Computed values

Ca2Co2Si2C in C2/m / DFT-r2SCAN / states at the Fermi level: 0.39 per eV per atom
tetragonal La3V2N6 in I4/mmm / DFT-r2SCAN / states at the Fermi level: 0.25 per eV per atom
NiPtCu in Imm2 / DFT-r2SCAN / states at the Fermi level: 0.73 per eV per atom
monoclinic YCu3Si2 in C2/m / DFT-r2SCAN / states at the Fermi level: 0.25 per eV per atom
Ni4Pd5Pt2 in C2/m / DFT-r2SCAN / states at the Fermi level: 0.77 per eV per atom
orthorhombic Cu4GaGe in Imma / DFT-r2SCAN / states at the Fermi level: 0.19 per eV per atom
tetragonal Mn4CoIrSi2 in P-4m2 / DFT-r2SCAN / states at the Fermi level: 0.56 per eV per atom
Hf2Se3 in C2/m / DFT-r2SCAN / states at the Fermi level: 0.43 per eV per atom
tetragonal MgCuGe in P4/nmm / DFT-r2SCAN / states at the Fermi level: 0.28 per eV per atom
orthorhombic TiPtGa2 in Cmcm / DFT-r2SCAN / states at the Fermi level: 0.40 per eV per atom
HfNbCAs in P-6m2 / DFT-r2SCAN / states at the Fermi level: 0.20 per eV per atom
cubic Sc6Zn2CN in Fm-3m / DFT-r2SCAN / states at the Fermi level: 0.77 per eV per atom
tetragonal Hf5TaSi4 in P4/m / DFT-r2SCAN / states at the Fermi level: 0.52 per eV per atom
orthorhombic Cu2Al in Cmcm / DFT-r2SCAN / states at the Fermi level: 0.26 per eV per atom
monoclinic Y4GeSeS2 in P2/m / DFT-r2SCAN / states at the Fermi level: 0.31 per eV per atom
orthorhombic Sc2TiIn3 in Cmmm / DFT-r2SCAN / states at the Fermi level: 0.43 per eV per atom
PmPo in Fm-3m / r2SCAN+rVV10 / states at the Fermi level: 0.63 per eV per atom
orthorhombic FeTaSe4 in Pmn21 / r2SCAN+rVV10 / states at the Fermi level: 0.18 per eV per atom
tetragonal La2Ni3CuGe4 in P-4m2 / DFT-r2SCAN / states at the Fermi level: 0.48 per eV per atom
tetragonal Rh4IrGa5 in P4/mmm / DFT-r2SCAN / states at the Fermi level: 0.31 per eV per atom
rammelsbergite (NiAs2) in Pnnm / DFT-r2SCAN / states at the Fermi level: 0.39 per eV per atom
rhombohedral Ni4Zn3In in R-3m / DFT-r2SCAN / states at the Fermi level: 0.59 per eV per atom
orthorhombic Sc3Zr3In2 in Pmmm / DFT-r2SCAN / states at the Fermi level: 0.72 per eV per atom
rhombohedral CsPbCo2Br8 in R-3 / r2SCAN+U+rVV10 / states at the Fermi level: 0.59 per eV per atom